{"compound": "Na6CdCl8", "space_group": "Fm-3m", "system": "interstitial H, in the growth that favours it most", "method": "r2SCAN with HSE06 band edges", "formation energy with Fermi level in mid gap [eV]": 1.93}
{"compound": "HgZnS2", "space_group": "Cm", "system": "N on S's site, site 2a at 0.93 0 0.32, in the growth that favours it most", "method": "r2SCAN with HSE06 band edges", "formation energy with Fermi level in mid gap [eV]": 3.59}
{"compound": "chalcopyrite CuAlS2", "space_group": "I-42d", "system": "S vacancy, in the growth that favours it most", "method": "r2SCAN with HSE06 band edges", "formation energy with Fermi level in mid gap [eV]": 2.21}
{"compound": "CaAs", "space_group": "P-62m", "system": "N on As's site, site 2e at 0 0 0.29, in the growth that favours it most", "method": "r2SCAN+rVV10 with HSE06 band edges", "formation energy with Fermi level in mid gap [eV]": 2.28}
{"compound": "SrYF₅", "space_group": "C2/c, #15", "system": "vacant fluorine site (Va_F), Wyckoff position 8f (0.24, 0.46, 0.6), at the chemical potential limit most favorable to the defect", "method": "r2SCAN with HSE06 band edges", "remark": "further charges may be stable", "formation energy with Fermi level in mid gap [eV]": -1.78}
{"compound": "Mg3TeSe2", "space_group": "Cc", "system": "Li on Mg's site, site 4a at 0.03 0.24 0.5, in the growth that favours it most", "method": "r2SCAN+rVV10 with HSE06 band edges", "remark": "further charges may be stable", "formation energy with Fermi level in mid gap [eV]": 0.49}
{"compound": "ZrCuSiAs-type LaZnAsO", "space_group": "P4/nmm", "system": "Mg on La's site, in the growth that favours it most", "method": "r2SCAN with HSE06 band edges", "formation energy with Fermi level in mid gap [eV]": 1.06}
{"compound": "Mg₂CdSe₃", "space_group": "Cc, #9", "system": "magnesium-on-cadmium antisite (Mg_Cd), in the growth regime where the defect forms most readily", "method": "r2SCAN+rVV10 with HSE06 band edges", "formation energy with Fermi level in mid gap [eV]": 0.03}
{"compound": "ordered MgBr₀.₅Cl₁.₅", "space_group": "R3̄m, #166", "system": "magnesium-site lithium (Li_Mg), 3a site (0, 0, 0), most favorable growth conditions for the defect", "method": "r2SCAN+rVV10 with HSE06 band edges", "remark": "further charges may be stable", "formation energy with Fermi level in mid gap [eV]": 0.29}
{"compound": "HgZn2Te3", "space_group": "Cc", "system": "Li on Zn's site, site 4a at 0.0 0.25 0.5, in the growth that favours it most", "method": "r2SCAN+rVV10 with HSE06 band edges", "formation energy with Fermi level in mid gap [eV]": 0.03}
{"compound": "AlSiP", "space_group": "P3m1", "system": "S on P's site, site 1b at 1/3 2/3 0.09, in the growth that favours it most", "method": "r2SCAN with HSE06 band edges", "formation energy with Fermi level in mid gap [eV]": 0.10}
{"compound": "bismuth sesquioxide (Bi₂O₃)", "space_group": "P2₁/c, #14", "system": "interstitial hydrogen (Hᵢ), in the growth regime where the defect forms most readily", "method": "r2SCAN with HSE06 band edges", "formation energy with Fermi level in mid gap [eV]": 0.42}
{"compound": "ErBi₂O₄Cl", "space_group": "P4/mmm, #123", "system": "vacant erbium site (Va_Er), in the growth regime where the defect forms most readily", "method": "r2SCAN with HSE06 band edges", "remark": "further charges may be stable", "formation energy with Fermi level in mid gap [eV]": 5.12}
{"compound": "CuAu-I In₀.₅Al₀.₅As", "system": "arsenic-on-indium antisite (As_In), in the growth regime where the defect forms most readily", "method": "r2SCAN+rVV10 with HSE06 band edges", "remark": "further charges may be stable", "formation energy with Fermi level in mid gap [eV]": 1.34}
{"compound": "Sc₂SeS₂", "space_group": "Immm, #71", "system": "vacant scandium site (Va_Sc), in the growth regime where the defect forms most readily", "method": "r2SCAN with HSE06 band edges", "remark": "further charges may be stable", "formation energy with Fermi level in mid gap [eV]": 2.15}
{"compound": "Ga8As7P", "space_group": "F-43m", "system": "P vacancy, in the growth that favours it most", "method": "r2SCAN with HSE06 band edges", "formation energy with Fermi level in mid gap [eV]": 2.75}
{"compound": "BeCdGe₂P₄", "space_group": "I4̄, #82", "system": "cadmium-site promethium (Pm_Cd), in the growth regime where the defect forms most readily", "method": "r2SCAN with HSE06 band edges", "formation energy with Fermi level in mid gap [eV]": 2.58}
{"compound": "magnesium scandium sulfide thiospinel", "system": "magnesium-site aluminum (Al_Mg), in the growth regime where the defect forms most readily", "method": "r2SCAN with HSE06 band edges", "formation energy with Fermi level in mid gap [eV]": -0.78}
{"compound": "YAl3N4", "space_group": "Cm", "system": "Mg on Al's site, site 2a at 0.75 0 0.41, in the growth that favours it most", "method": "r2SCAN with HSE06 band edges", "remark": "further charges may be stable", "formation energy with Fermi level in mid gap [eV]": 0.12}
{"compound": "cuspidine-type Pr₄Ga₂O₉", "system": "interstitial hydrogen (Hᵢ), in the growth regime where the defect forms most readily", "method": "r2SCAN with HSE06 band edges", "formation energy with Fermi level in mid gap [eV]": 0.17}
{"compound": "TiGeTe6", "space_group": "C2/m", "system": "interstitial H, in the growth that favours it most", "method": "r2SCAN+rVV10 with HSE06 band edges", "formation energy with Fermi level in mid gap [eV]": 1.56}
{"compound": "ZnMo₂O₇", "space_group": "P2₁, #4", "system": "molybdenum-on-zinc antisite (Mo_Zn), in the growth regime where the defect forms most readily", "method": "r2SCAN with HSE06 band edges", "formation energy with Fermi level in mid gap [eV]": 1.91}
{"compound": "Sr₂GaAlSe₅", "space_group": "Cmc2₁, #36", "system": "vacant aluminum site (Va_Al), in the growth regime where the defect forms most readily", "method": "r2SCAN+rVV10 with HSE06 band edges", "remark": "further charges may be stable", "formation energy with Fermi level in mid gap [eV]": 1.13}
{"compound": "diyttrium trisulfide (Y₂S₃)", "space_group": "Pnma, #62", "system": "yttrium-site lanthanum (La_Y), Wyckoff position 4c at (0.19, 0.25, 0.5), growth conditions giving the defect its lowest formation energy", "method": "r2SCAN with HSE06 band edges", "remark": "further charges may be stable", "formation energy with Fermi level in mid gap [eV]": 0.39}